orthorhombic GeTe4V (Cmc21, #36)
functional: r2SCAN+rVV10 shifted to the HSE06 gap
calculated absorption onset energy minus bandgap: 0.14 eV
photon energy at which the direct absorption coefficient reaches 10 μm⁻¹: 1.44 eV
α_direct at λ = 589 nm: 35 per μm
limiting efficiency of a 0.5-micrometre-thick solar cell based on the direct absorption spectrum: 21.0 %

triclinic La2NiO8Pu (P-1, #2)
functional: r2SCAN+U shifted to the HSE06 gap
calculated absorption onset energy minus bandgap: 0.33 eV
photon energy at which the direct absorption coefficient reaches 10 μm⁻¹: 2.87 eV
α_direct at λ = 589 nm: 0.00 per μm
limiting efficiency of a 0.5-micrometre-thick solar cell based on the direct absorption spectrum: 11.1 %

monoclinic ClI8Pa2 (C2/m, #12)
functional: r2SCAN+rVV10 shifted to the HSE06 gap
calculated absorption onset energy minus bandgap: 0.00 eV
α_direct at λ = 589 nm: 0.42 per μm
limiting efficiency of a 0.5-micrometre-thick solar cell based on the direct absorption spectrum: 15.2 %

orthorhombic Ag3NaO2 (Ibam, #72)
functional: r2SCAN shifted to the HSE06 gap
calculated absorption onset energy minus bandgap: 0.50 eV
photon energy at which the direct absorption coefficient reaches 10 μm⁻¹: 3.65 eV
α_direct at λ = 589 nm: 0.68 per μm
limiting efficiency of a 0.5-micrometre-thick solar cell based on the direct absorption spectrum: 15.9 %

Hf2N2Te (Immm)
functional: r2SCAN shifted to the HSE06 gap
calculated absorption onset energy minus bandgap: 0.85 eV
photon energy at which the direct absorption coefficient reaches 10 μm⁻¹: 3.25 eV
α_direct at λ = 589 nm: 0.72 per μm
limiting efficiency of a 0.5-micrometre-thick solar cell based on the direct absorption spectrum: 14.9 %

monoclinic C7H5FeNO5 (P21/c, #14)
functional: r2SCAN+rVV10 shifted to the HSE06 gap
calculated absorption onset energy minus bandgap: 0.03 eV
photon energy at which the direct absorption coefficient reaches 10 μm⁻¹: 1.55 eV
limiting efficiency of a 0.5-micrometre-thick solar cell based on the direct absorption spectrum: 30.1 %

Sr3Mn2Cu2As4 (P-3m1)
functional: r2SCAN shifted to the HSE06 gap
calculated absorption onset energy minus bandgap: 0.68 eV
photon energy at which the direct absorption coefficient reaches 10 μm⁻¹: 2.03 eV
α_direct at λ = 589 nm: 11 per μm
limiting efficiency of a 0.5-micrometre-thick solar cell based on the direct absorption spectrum: 10.7 %

monoclinic O3PdTe (C2/m, #12)
functional: r2SCAN+rVV10 shifted to the HSE06 gap
calculated absorption onset energy minus bandgap: 0.91 eV
photon energy at which the direct absorption coefficient reaches 10 μm⁻¹: 3.31 eV
α_direct at λ = 589 nm: 0.16 per μm
limiting efficiency of a 0.5-micrometre-thick solar cell based on the direct absorption spectrum: 8.9 %

monoclinic K2PuTe4Ti (P2/m, #10)
functional: r2SCAN+rVV10 shifted to the HSE06 gap
calculated absorption onset energy minus bandgap: 0.45 eV
photon energy at which the direct absorption coefficient reaches 10 μm⁻¹: 1.65 eV
α_direct at λ = 589 nm: 15 per μm
limiting efficiency of a 0.5-micrometre-thick solar cell based on the direct absorption spectrum: 19.3 %

tetragonal Br5Cs2Cu (I4mm, #107)
functional: r2SCAN+rVV10 shifted to the HSE06 gap
calculated absorption onset energy minus bandgap: 0.21 eV
photon energy at which the direct absorption coefficient reaches 10 μm⁻¹: 1.17 eV
α_direct at λ = 589 nm: 41 per μm
limiting efficiency of a 0.5-micrometre-thick solar cell based on the direct absorption spectrum: 23.5 %

trigonal Fe2I8LiRb (P-3, #147)
functional: r2SCAN+U+rVV10 shifted to the HSE06 gap
calculated absorption onset energy minus bandgap: 0.10 eV
photon energy at which the direct absorption coefficient reaches 10 μm⁻¹: 2.46 eV
α_direct at λ = 589 nm: 0.00 per μm
limiting efficiency of a 0.5-micrometre-thick solar cell based on the direct absorption spectrum: 15.5 %

Li2BaU2S7 (I4/mmm)
functional: r2SCAN shifted to the HSE06 gap
calculated absorption onset energy minus bandgap: 0.12 eV
photon energy at which the direct absorption coefficient reaches 10 μm⁻¹: 2.24 eV
α_direct at λ = 589 nm: 0.55 per μm
limiting efficiency of a 0.5-micrometre-thick solar cell based on the direct absorption spectrum: 19.6 %

monoclinic AuIrS4 (P2/m, #10)
functional: r2SCAN shifted to the HSE06 gap
calculated absorption onset energy minus bandgap: 0.44 eV
photon energy at which the direct absorption coefficient reaches 10 μm⁻¹: 1.86 eV
α_direct at λ = 589 nm: 18 per μm
limiting efficiency of a 0.5-micrometre-thick solar cell based on the direct absorption spectrum: 19.8 %

tetragonal CuK5O2Po (P4/mmm, #123)
functional: r2SCAN shifted to the HSE06 gap + SOC
calculated absorption onset energy minus bandgap: 0.45 eV
photon energy at which the direct absorption coefficient reaches 10 μm⁻¹: 3.44 eV
α_direct at λ = 589 nm: 0.00 per μm
limiting efficiency of a 0.5-micrometre-thick solar cell based on the direct absorption spectrum: 8.3 %

monoclinic Br6NiPu (C2/m, #12)
functional: r2SCAN+U+rVV10 shifted to the HSE06 gap
calculated absorption onset energy minus bandgap: 0.05 eV
photon energy at which the direct absorption coefficient reaches 10 μm⁻¹: 2.36 eV
α_direct at λ = 589 nm: 2.8 per μm
limiting efficiency of a 0.5-micrometre-thick solar cell based on the direct absorption spectrum: 23.8 %

orthorhombic CuLaSSe2Sr (Cmcm, #63)
functional: r2SCAN+rVV10 shifted to the HSE06 gap
calculated absorption onset energy minus bandgap: 0.59 eV
photon energy at which the direct absorption coefficient reaches 10 μm⁻¹: 3.51 eV
α_direct at λ = 589 nm: 0.00 per μm
limiting efficiency of a 0.5-micrometre-thick solar cell based on the direct absorption spectrum: 8.3 %

tetragonal In2MgPo4 (I-42m, #121)
functional: r2SCAN+rVV10 shifted to the HSE06 gap
calculated absorption onset energy minus bandgap: 0.07 eV
photon energy at which the direct absorption coefficient reaches 10 μm⁻¹: 1.83 eV
α_direct at λ = 589 nm: 23 per μm
limiting efficiency of a 0.5-micrometre-thick solar cell based on the direct absorption spectrum: 13.9 %

Sc2I3Br (C2/m)
functional: r2SCAN+rVV10 shifted to the HSE06 gap
calculated absorption onset energy minus bandgap: 0.21 eV
photon energy at which the direct absorption coefficient reaches 10 μm⁻¹: 0.61 eV
α_direct at λ = 589 nm: 26 per μm
limiting efficiency of a 0.5-micrometre-thick solar cell based on the direct absorption spectrum: 7.6 %

monoclinic Br8Fe2Po (C2/m, #12)
functional: r2SCAN+U+rVV10 shifted to the HSE06 gap
calculated absorption onset energy minus bandgap: 0.19 eV
photon energy at which the direct absorption coefficient reaches 10 μm⁻¹: 2.73 eV
α_direct at λ = 589 nm: 0.00 per μm
limiting efficiency of a 0.5-micrometre-thick solar cell based on the direct absorption spectrum: 14.1 %

monoclinic Na3SbTe6Tm2 (C2/m, #12)
functional: r2SCAN+rVV10 shifted to the HSE06 gap
remark: 4f levels left out
calculated absorption onset energy minus bandgap: 0.11 eV
photon energy at which the direct absorption coefficient reaches 10 μm⁻¹: 2.50 eV
α_direct at λ = 589 nm: 0.00 per μm
limiting efficiency of a 0.5-micrometre-thick solar cell based on the direct absorption spectrum: 13.1 %

hexagonal Cl9Rb3V2 (P63/mmc, #194)
functional: r2SCAN+U+rVV10 shifted to the HSE06 gap
calculated absorption onset energy minus bandgap: 0.31 eV
photon energy at which the direct absorption coefficient reaches 10 μm⁻¹: 4.16 eV
α_direct at λ = 589 nm: 0.00 per μm
limiting efficiency of a 0.5-micrometre-thick solar cell based on the direct absorption spectrum: 6.5 %

triclinic F12NiRh2 (P-1, #2)
functional: r2SCAN+U+rVV10 shifted to the HSE06 gap
calculated absorption onset energy minus bandgap: 0.00 eV
photon energy at which the direct absorption coefficient reaches 10 μm⁻¹: 2.01 eV
α_direct at λ = 589 nm: 53 per μm
limiting efficiency of a 0.5-micrometre-thick solar cell based on the direct absorption spectrum: 15.6 %

monoclinic NaNi3O6 (C2/m, #12)
functional: r2SCAN+U shifted to the HSE06 gap
calculated absorption onset energy minus bandgap: 0.07 eV
photon energy at which the direct absorption coefficient reaches 10 μm⁻¹: 3.20 eV
α_direct at λ = 589 nm: 0.00 per μm
limiting efficiency of a 0.5-micrometre-thick solar cell based on the direct absorption spectrum: 13.0 %

GdHTe (P-6m2)
functional: r2SCAN shifted to the HSE06 gap
calculated absorption onset energy minus bandgap: 0.05 eV
photon energy at which the direct absorption coefficient reaches 10 μm⁻¹: 2.87 eV
α_direct at λ = 589 nm: 0.00 per μm
limiting efficiency of a 0.5-micrometre-thick solar cell based on the direct absorption spectrum: 14.2 %

Mn3CrO8 (R-3m)
functional: r2SCAN+U+rVV10 shifted to the HSE06 gap
calculated absorption onset energy minus bandgap: 0.23 eV
photon energy at which the direct absorption coefficient reaches 10 μm⁻¹: 2.42 eV
α_direct at λ = 589 nm: 0.00 per μm
limiting efficiency of a 0.5-micrometre-thick solar cell based on the direct absorption spectrum: 14.0 %

triclinic titanium(III) bromide (P-1, #2)
functional: r2SCAN+U+rVV10 shifted to the HSE06 gap
calculated absorption onset energy minus bandgap: 0.05 eV
photon energy at which the direct absorption coefficient reaches 10 μm⁻¹: 3.64 eV
α_direct at λ = 589 nm: 0.00 per μm
limiting efficiency of a 0.5-micrometre-thick solar cell based on the direct absorption spectrum: 12.2 %

Rb3Pa2UAs6 (C2/m)
functional: r2SCAN+rVV10 shifted to the HSE06 gap
calculated absorption onset energy minus bandgap: 0.41 eV
α_direct at λ = 589 nm: 38 per μm
limiting efficiency of a 0.5-micrometre-thick solar cell based on the direct absorption spectrum: 21.4 %

CaLaCuSe3 (Cmcm)
functional: r2SCAN+rVV10 shifted to the HSE06 gap
calculated absorption onset energy minus bandgap: 0.53 eV
photon energy at which the direct absorption coefficient reaches 10 μm⁻¹: 3.40 eV
α_direct at λ = 589 nm: 0.00 per μm
limiting efficiency of a 0.5-micrometre-thick solar cell based on the direct absorption spectrum: 10.9 %

monoclinic AgGa5Se8 (C2, #5)
functional: r2SCAN shifted to the HSE06 gap
calculated absorption onset energy minus bandgap: 0.56 eV
photon energy at which the direct absorption coefficient reaches 10 μm⁻¹: 2.86 eV
α_direct at λ = 589 nm: 1.3 per μm
limiting efficiency of a 0.5-micrometre-thick solar cell based on the direct absorption spectrum: 21.1 %

tetragonal BiO6PtSc (P42nm, #102)
functional: r2SCAN shifted to the HSE06 gap
calculated absorption onset energy minus bandgap: 0.74 eV
photon energy at which the direct absorption coefficient reaches 10 μm⁻¹: 2.62 eV
α_direct at λ = 589 nm: 0.72 per μm
limiting efficiency of a 0.5-micrometre-thick solar cell based on the direct absorption spectrum: 14.4 %

monoclinic Ag2SSe2Te (Cc, #9)
functional: r2SCAN+rVV10 shifted to the HSE06 gap
calculated absorption onset energy minus bandgap: 0.34 eV
photon energy at which the direct absorption coefficient reaches 10 μm⁻¹: 1.81 eV
α_direct at λ = 589 nm: 33 per μm
limiting efficiency of a 0.5-micrometre-thick solar cell based on the direct absorption spectrum: 24.1 %

Ru2AsP3 (Pm)
functional: r2SCAN shifted to the HSE06 gap
calculated absorption onset energy minus bandgap: 0.80 eV
photon energy at which the direct absorption coefficient reaches 10 μm⁻¹: 2.08 eV
α_direct at λ = 589 nm: 11 per μm
limiting efficiency of a 0.5-micrometre-thick solar cell based on the direct absorption spectrum: 11.9 %